* TiCd (P4/nmm): WC conventional cell volume (Z = 2) 72.21 Å³, volume per atom 18.05 Å³
* InGa3Te2S2 (P3m1, #156): PET-MAD-S 1.6+D3(BJ) (machine-learned potential) conventional cell volume 213.8 Å³, number of atoms in the cell 8
* Mg3Ga2Te4 (I41/amd, #141): r2SCAN+rVV10 conventional cell volume (Z = 4) 1137 Å³
* Eu2CN2Cl2 (C2/m, #12): PET-OMat-S (machine-learned potential) conventional cell volume (14 atoms) 293.1 Å³
* SnHfS3Te (P3m1, #156): LDA conventional cell volume (Z = 1) 139.7 Å³
* InCu2Sb (R-3m, #166): HSE06 (remark: doubtful: it relaxed to a cell whose proportions differ from the given one's by over 8%) conventional cell volume (hexagonal axes, Z = 3) 235.1 Å³, volume per atom 19.59 Å³
* Mo2SSe3 (P3m1, #156): PBE+D3(BJ) conventional cell volume 114.5 Å³, number of formula units Z 1
* LiMgIrSn (F-43m, #216): PET-OMAD-S (machine-learned potential) conventional cell volume (Z = 4) 255.8 Å³, volume per atom 15.99 Å³
* IrNi2Si4 (R-3m, #166): MACE-MPA-0 (machine-learned potential) conventional cell volume (hexagonal axes, Z = 3) 289.9 Å³, volume per atom 13.80 Å³
* Cs2HgPdF6 (I4/mmm, #139): r2SCAN conventional cell volume (20 atoms) 386.8 Å³, volume per atom 19.34 Å³
* Sn2LaTaO6 (C2/m, #12): SevenNet-0 (machine-learned potential) conventional cell volume 318.9 Å³, number of formula units Z 2, volume per atom 15.94 Å³
* TiAg2In (P2/m, #10): PET-OMat-S (machine-learned potential) conventional cell volume (4 atoms) 75.39 Å³
* GaB2N2Sb (Fmm2): rev-vdW-DF2 (remark: doubtful: it relaxed to a cell whose proportions differ from the given one's by over 8%) conventional cell volume 353.4 Å³, number of atoms in the cell 24
* Au3Sn (I4/mmm, #139): MACE-MPA-0 (machine-learned potential) conventional cell volume (Z = 2) 157.2 Å³
* PrOsIrB2 (Fdd2): r2SCAN conventional cell volume 607.2 Å³, number of formula units Z 8
* MgLa2N2 (I4/mmm, #139): r2SCAN+D3(BJ) conventional cell volume 191.6 Å³, number of formula units Z 2